First-principles data

- NOBrF6 [P1]: r²SCAN+D4 net magnetic moment 0.00 μB/formula unit
- Y2Te3 (yttrium sesquitelluride) [Fddd, orthorhombic]: r²SCAN+rVV10 magnetic moment 0.00 μB/formula unit
- ZrTc2Zn intermetallic [Fm-3m, cubic]: r²SCAN+rVV10 magnetic moment 0.00 μB per formula unit
- L12 TiNi3 [Pm-3m, cubic]: BEEF-vdW net moment 0.00 μB/formula unit
- Y2Ni9Al [Cmmm]: DFT (r2SCAN) net magnetic moment 1.78 μB/formula unit
- Na5TlCo2Hf2V6O24 [C2]: DFT (r2SCAN) (remark: the magnetic order is undecided) net magnetic moment 6.0 μB per formula unit
- BaMo2O4 [Imma]: DFT (PBEsol) net moment 0.00 μB per formula unit
- ZnBeS2 [P41212]: DFT (PBE) magnetic moment 0.00 μB/formula unit